Computed values

compound; space group; method; relative AFQMC correction to the equilibrium volume [%]
scheelite-type calcium molybdate; I41/a; AFQMC on the volume (against r2SCAN); -0.1